DFT results

SrCaI3Br (C2/m) was studied in HSE06+D3, where its volume of the conventional unit cell equals 1032 Å³ and its number of formula units Z equals 4.

Within rMS-RPBEl, Hf2AgCu (P4/mmm) is found to have a conventional cell volume (4 atoms) of 71.18 Å³.

Ba2Sb (I4/mmm) was studied in PBE, where its volume of the conventional unit cell (Z = 2) equals 298.6 Å³.

ErCu4Zn (F-43m) was studied in r2SCAN, where its volume of the unit cell (Z = 4) equals 344.8 Å³ and its volume per atom equals 14.37 Å³.

InSc2N3 (Immm) was studied in PET-MAD-S 1.6 (machine-learned potential), where its volume of the conventional unit cell (12 atoms) equals 141.2 Å³ and its volume per atom equals 11.77 Å³.

Pb4CdSe3Te2 (C2/m) was studied in PBEsol, where its unit-cell volume equals 578.9 Å³ and its number of atoms in the cell equals 20.

BaSrTi2O6 (P4/mmm) was studied in r2SCAN, where its unit-cell volume (10 atoms) equals 123.3 Å³.

Within r2SCAN, Mn6Co5Ir (Immm) is found to have a conventional cell volume (Z = 2) of 286.3 Å³.

Within HSE06+D3, hexagonal cupric selenide is found to have a unit cell volume (12 atoms) of 230.8 Å³.

pyrite iridium(IV) oxide was studied in PW91, where its unit-cell volume equals 119.2 Å³ and its number of atoms in the cell equals 12.

Within HSE06, Zr4WCr (P4/mmm) is found to have a unit cell volume (6 atoms) of 123.4 Å³ and a volume per atom of 20.57 Å³.

ScTlSSe (P-6m2) was studied in SevenNet-l3i5 (machine-learned potential), where its cell volume V equals 200.7 Å³ and its number of atoms in the cell equals 8.

Within PBE, wurtzite aluminium nitride (P63mc) is found to have a volume of the unit cell of 42.52 Å³ and a number of atoms in the cell of 4.

Au5AgSi (P4/mmm) was studied in r2SCAN, where its volume of the conventional unit cell equals 123.0 Å³ and its number of formula units Z equals 1.

NbBrCl (F-43m) was studied in HSE06+D3, where its unit cell volume equals 994.6 Å³, its number of formula units Z equals 16 and its volume per atom equals 20.72 Å³.

Hf2Ru3N5 (I4/mmm) was studied in LDA, where its unit cell volume (20 atoms) equals 203.0 Å³ and its volume per atom equals 10.15 Å³.